DFT results

Q: What does GAM give for the (11-20) surface of Al5P2AsSb2 [R3m] (4.1 Å film)?
A: The computed direct gap E_g,dir is 1.991 eV.

Task: estimate the PBEsol result for SrSb [P63/mmc].
Answer: minimum optical phonon frequency ω_min at the Γ point (imaginary modes negative) -103.2 cm-1

Q: What does r2SCAN give for MgSi(BO3)2 [R-3, No. 148]?
A: The 3p orbital population per Si atom (occupied states) is 1.0, the occupied Si 3p band center relative to the valence band maximum is -5.84 eV, the 2p orbital population per B atom (occupied states) is 1.0, the occupied B 2p band center relative to the valence band maximum is -4.90 eV, the 2p orbital population per O atom (occupied states) is 5.1 and the occupied O 2p band center relative to the valence band maximum is -3.08 eV.

Task: estimate the r2SCAN+rVV10 result for Cs3La3US8 [R-3m].
Answer: effective mass of electrons 3.10 mₑ

Task: estimate the r2SCAN result for AgMg2GaS4 [I-42m, No. 121].
Answer: refractive index n_⊥ for polarisation normal to c 2.204 and refractive index n_c (E ∥ c) 2.141

Task: estimate the r2SCAN+rVV10 shifted to the HSE06 gap result for AuScTe2 [P-421m].
Answer: computed onset–gap separation (E_onset − E_gap) 0.06 eV, lowest photon energy with direct absorption coefficient α_dir ≥ 10 μm⁻¹ 1.81 eV, optical absorption coefficient for vertical transitions at a wavelength of 589 nm 56 per μm and photovoltaic efficiency limit of a 0.5 μm film from direct optical transitions 19.6 %

Task: estimate the r2SCAN result for LaReCdH6 [F-43m].
Answer: formation enthalpy -0.34 eV/atom

Q: What does PBEsol give for NbNiPt [C2/c] (+4.5% biaxial strain in the (001) plane, other dimensions held)?
A: The density of states N(E) averaged over approximately E_F ± 0.2 eV is 0.757 states/eV per atom, the energy difference ΔE with respect to the unstrained lattice is 91.59 meV per atom and the mean in-plane stress σ_∥ (positive = tensile) is 20.26 GPa.